TiSi2N4 (Pnma) by r2SCAN+rVV10 => volume of the unit cell 314.4 Å³, number of atoms in the cell 28